Calculated properties

Formula & Symmetry & Method & Result \\
\hline
AgGa6Sc & Cmmm, No. 65 & DFT-r2SCAN & permittivity at 633 nm (ε1) -25; permittivity at 633 nm (ε2) 34 \\
CrFe2 & P-3m1 & DFT-r2SCAN & permittivity at 633 nm (ε1) 4.6; permittivity at 633 nm (ε2) 27 \\
Al2Au8Zn3 & Cmmm, No. 65 & DFT-r2SCAN & permittivity at 633 nm (ε1) -20; permittivity at 633 nm (ε2) 15 \\
Cu4La2MgZn3 & P-4m2, No. 115 & DFT-r2SCAN & permittivity at 633 nm (ε1) -9.1; permittivity at 633 nm (ε2) 9.6 \\
CuSeTe2Y4 & P2/m, No. 10 & r2SCAN+rVV10 & permittivity at 633 nm (ε1) 1.6; permittivity at 633 nm (ε2) 6.0 \\
MnSbV & F-43m, No. 216 & DFT-r2SCAN & permittivity at 633 nm (ε1) 7.1; permittivity at 633 nm (ε2) 15 \\
eta-Ni2OTi4 & - & DFT-r2SCAN & permittivity at 633 nm (ε1) 8.0; permittivity at 633 nm (ε2) 20 \\
NbW5 & Cmmm & DFT-r2SCAN & permittivity at 633 nm (ε2) 25 \\